At the DFT (r2SCAN) level, LaFeCo₃B in P6/mmm, #191 shows an absorptive part of the interband relative permittivity at 0.5 eV of 70, an absorptive part of the interband relative permittivity at 0.75 eV of 38, an absorptive part of the interband relative permittivity at 1 eV of 32, an absorptive part of the interband relative permittivity at 1.25 eV of 29, an absorptive part of the interband relative permittivity at 1.5 eV of 26 and an absorptive part of the interband relative permittivity at 2 eV of 25.

At the DFT (r2SCAN) level, VMnRuGe in F-43m shows an absorptive part of the interband relative permittivity at 0.5 eV of 0.22, an absorptive part of the interband relative permittivity at 0.75 eV of 0.37, an absorptive part of the interband relative permittivity at 1 eV of 2.8, an absorptive part of the interband relative permittivity at 1.25 eV of 14, an absorptive part of the interband relative permittivity at 1.5 eV of 38 and an absorptive part of the interband relative permittivity at 2 eV of 45.

At the DFT (r2SCAN) level, SmCo₉Si₄ in I4/mcm, #140 shows an absorptive part of the interband relative permittivity at 0.5 eV of 83, an absorptive part of the interband relative permittivity at 0.75 eV of 70, an absorptive part of the interband relative permittivity at 1 eV of 39, an absorptive part of the interband relative permittivity at 1.25 eV of 31, an absorptive part of the interband relative permittivity at 1.5 eV of 27 and an absorptive part of the interband relative permittivity at 2 eV of 19.

According to DFT (r2SCAN), Pd₇InSe₂ in I4/mmm, #139 has an absorptive part of the interband relative permittivity at 3 eV of 9.3 and an absorptive part of the interband relative permittivity at 5 eV of 5.1.

At the DFT (r2SCAN) level, CaNi₂Sn₂ in I4/mmm, #139 shows an absorptive part of the interband relative permittivity at 3 eV of 11 and an absorptive part of the interband relative permittivity at 5 eV of 6.8.

According to DFT (r2SCAN), MgTiRuIr in F4̄3m, #216 has an absorptive part of the interband relative permittivity at 0.5 eV of 84, an absorptive part of the interband relative permittivity at 0.75 eV of 30, an absorptive part of the interband relative permittivity at 1 eV of 6.0, an absorptive part of the interband relative permittivity at 1.25 eV of 14, an absorptive part of the interband relative permittivity at 1.5 eV of 13 and an absorptive part of the interband relative permittivity at 2 eV of 20.

At the DFT (r2SCAN) level, LaRh₂Zn₂ in I4/mmm, #139 shows an absorptive part of the interband relative permittivity at 3 eV of 13 and an absorptive part of the interband relative permittivity at 5 eV of 7.5.

According to DFT (r2SCAN), CaCo₂GeC in Cmcm, #63 has an absorptive part of the interband relative permittivity at 3 eV of 13 and an absorptive part of the interband relative permittivity at 5 eV of 5.9.

At the DFT (r2SCAN) level, V₆Mo₅Pt in Immm, #71 shows an absorptive part of the interband relative permittivity at 0.5 eV of 135, an absorptive part of the interband relative permittivity at 0.75 eV of 80, an absorptive part of the interband relative permittivity at 1 eV of 68, an absorptive part of the interband relative permittivity at 1.25 eV of 52, an absorptive part of the interband relative permittivity at 1.5 eV of 39 and an absorptive part of the interband relative permittivity at 2 eV of 29.

At the DFT (r2SCAN) level, PdAuZn₆ in C2/m, #12 shows an absorptive part of the interband relative permittivity at 3 eV of 12 and an absorptive part of the interband relative permittivity at 5 eV of 4.8.

At the DFT (r2SCAN) level, Ti₅CN₄ in Immm, #71 shows an absorptive part of the interband relative permittivity at 0.5 eV of 33, an absorptive part of the interband relative permittivity at 0.75 eV of 13, an absorptive part of the interband relative permittivity at 1 eV of 6.9, an absorptive part of the interband relative permittivity at 1.25 eV of 3.8, an absorptive part of the interband relative permittivity at 1.5 eV of 2.5 and an absorptive part of the interband relative permittivity at 2 eV of 2.3.

According to DFT (r2SCAN), YNiIn₅ in P4/mmm, #123 has an absorptive part of the interband relative permittivity at 3 eV of 16 and an absorptive part of the interband relative permittivity at 5 eV of 6.4.

According to DFT (r2SCAN), NaGa4 in I4/mmm has an absorptive part of the interband relative permittivity at 3 eV of 26 and an absorptive part of the interband relative permittivity at 5 eV of 5.9.

According to DFT (r2SCAN), ScAuAl₄Ge₂ in R3̄m, #166 has an absorptive part of the interband relative permittivity at 0.5 eV of 22, an absorptive part of the interband relative permittivity at 0.75 eV of 11, an absorptive part of the interband relative permittivity at 1 eV of 9.0, an absorptive part of the interband relative permittivity at 1.25 eV of 15, an absorptive part of the interband relative permittivity at 1.5 eV of 18 and an absorptive part of the interband relative permittivity at 2 eV of 22.

At the DFT (r2SCAN) level, Zr3Ir4 in R-3 shows an absorptive part of the interband relative permittivity at 3 eV of 19 and an absorptive part of the interband relative permittivity at 5 eV of 14.

According to DFT (r2SCAN), Ca₂GaSnN in P2₁/m, #11 has an absorptive part of the interband relative permittivity at 0.5 eV of 0.02, an absorptive part of the interband relative permittivity at 0.75 eV of 0.07, an absorptive part of the interband relative permittivity at 1 eV of 0.22, an absorptive part of the interband relative permittivity at 1.25 eV of 7.7, an absorptive part of the interband relative permittivity at 1.5 eV of 16 and an absorptive part of the interband relative permittivity at 2 eV of 9.8.

At the DFT (r2SCAN) level, Ca₂CuIrN₂ in Pmmm, #47 shows an absorptive part of the interband relative permittivity at 3 eV of 8.0 and an absorptive part of the interband relative permittivity at 5 eV of 3.6.

At the DFT (r2SCAN) level, Zr₅Sn₃Se in P6₃/mcm, #193 shows an absorptive part of the interband relative permittivity at 0.5 eV of 55, an absorptive part of the interband relative permittivity at 0.75 eV of 48, an absorptive part of the interband relative permittivity at 1 eV of 31, an absorptive part of the interband relative permittivity at 1.25 eV of 24, an absorptive part of the interband relative permittivity at 1.5 eV of 20 and an absorptive part of the interband relative permittivity at 2 eV of 18.

According to DFT (r2SCAN), BaMgIn₂Ga in I4̄m2, #119 has an absorptive part of the interband relative permittivity at 3 eV of 15 and an absorptive part of the interband relative permittivity at 5 eV of 4.3.

At the DFT (r2SCAN) level, BaPdSi in P213 shows an absorptive part of the interband relative permittivity at 3 eV of 12 and an absorptive part of the interband relative permittivity at 5 eV of 5.3.

According to DFT (r2SCAN), NiPd₃Ga₂ in Ibam, #72 has an absorptive part of the interband relative permittivity at 0.5 eV of 45, an absorptive part of the interband relative permittivity at 0.75 eV of 21, an absorptive part of the interband relative permittivity at 1 eV of 16, an absorptive part of the interband relative permittivity at 1.25 eV of 13, an absorptive part of the interband relative permittivity at 1.5 eV of 13 and an absorptive part of the interband relative permittivity at 2 eV of 17.

According to DFT (r2SCAN), K₃Zn₂F₉ in P3̄m1, #164 has an absorptive part of the interband relative permittivity at 0.5 eV of 22, an absorptive part of the interband relative permittivity at 0.75 eV of 3.1, an absorptive part of the interband relative permittivity at 1 eV of 1.7, an absorptive part of the interband relative permittivity at 1.25 eV of 1.8, an absorptive part of the interband relative permittivity at 1.5 eV of 1.8 and an absorptive part of the interband relative permittivity at 2 eV of 0.69.

According to r2SCAN+rVV10, SrRu₄Bi₁₂ in Im3̄, #204 has an absorptive part of the interband relative permittivity at 0.5 eV of 24, an absorptive part of the interband relative permittivity at 0.75 eV of 14, an absorptive part of the interband relative permittivity at 1 eV of 19, an absorptive part of the interband relative permittivity at 1.25 eV of 20, an absorptive part of the interband relative permittivity at 1.5 eV of 32 and an absorptive part of the interband relative permittivity at 2 eV of 35.

At the DFT (r2SCAN) level, Cu₄Au₃Zn₄ in Immm, #71 shows an absorptive part of the interband relative permittivity at 0.5 eV of 88, an absorptive part of the interband relative permittivity at 0.75 eV of 47, an absorptive part of the interband relative permittivity at 1 eV of 23, an absorptive part of the interband relative permittivity at 1.25 eV of 14, an absorptive part of the interband relative permittivity at 1.5 eV of 13 and an absorptive part of the interband relative permittivity at 2 eV of 12.

According to DFT (r2SCAN), Zr₄RuRh₃ in P4/mmm, #123 has an absorptive part of the interband relative permittivity at 0.5 eV of 62, an absorptive part of the interband relative permittivity at 0.75 eV of 36, an absorptive part of the interband relative permittivity at 1 eV of 23, an absorptive part of the interband relative permittivity at 1.25 eV of 17, an absorptive part of the interband relative permittivity at 1.5 eV of 14 and an absorptive part of the interband relative permittivity at 2 eV of 12.

At the r2SCAN+rVV10 level, A7 P in R-3m shows an absorptive part of the interband relative permittivity at 3 eV of 33 and an absorptive part of the interband relative permittivity at 5 eV of 12.

At the DFT (r2SCAN) level, HfCrAl6 in P4/mmm shows an absorptive part of the interband relative permittivity at 0.5 eV of 48, an absorptive part of the interband relative permittivity at 0.75 eV of 47, an absorptive part of the interband relative permittivity at 1 eV of 35, an absorptive part of the interband relative permittivity at 1.25 eV of 32, an absorptive part of the interband relative permittivity at 1.5 eV of 28 and an absorptive part of the interband relative permittivity at 2 eV of 26.

At the DFT (r2SCAN) level, BaGa₂Si₂ in Pnma, #62 shows an absorptive part of the interband relative permittivity at 3 eV of 25 and an absorptive part of the interband relative permittivity at 5 eV of 8.0.

According to DFT (r2SCAN), ScPdIn₅ in P4/mmm, #123 has an absorptive part of the interband relative permittivity at 0.5 eV of 42, an absorptive part of the interband relative permittivity at 0.75 eV of 31, an absorptive part of the interband relative permittivity at 1 eV of 32, an absorptive part of the interband relative permittivity at 1.25 eV of 32, an absorptive part of the interband relative permittivity at 1.5 eV of 35 and an absorptive part of the interband relative permittivity at 2 eV of 29.

At the r2SCAN+rVV10 level, Sn₃Bi in Fm3̄m, #225 shows an absorptive part of the interband relative permittivity at 0.5 eV of 84, an absorptive part of the interband relative permittivity at 0.75 eV of 45, an absorptive part of the interband relative permittivity at 1 eV of 36, an absorptive part of the interband relative permittivity at 1.25 eV of 32, an absorptive part of the interband relative permittivity at 1.5 eV of 23 and an absorptive part of the interband relative permittivity at 2 eV of 23.

According to DFT (r2SCAN), La₂CuGeN in P2₁/m, #11 has an absorptive part of the interband relative permittivity at 0.5 eV of 14, an absorptive part of the interband relative permittivity at 0.75 eV of 14, an absorptive part of the interband relative permittivity at 1 eV of 17, an absorptive part of the interband relative permittivity at 1.25 eV of 14, an absorptive part of the interband relative permittivity at 1.5 eV of 11 and an absorptive part of the interband relative permittivity at 2 eV of 10.

At the DFT (r2SCAN) level, NbPd₆Sn in P4/mmm, #123 shows an absorptive part of the interband relative permittivity at 0.5 eV of 22, an absorptive part of the interband relative permittivity at 0.75 eV of 35, an absorptive part of the interband relative permittivity at 1 eV of 60, an absorptive part of the interband relative permittivity at 1.25 eV of 46, an absorptive part of the interband relative permittivity at 1.5 eV of 42 and an absorptive part of the interband relative permittivity at 2 eV of 35.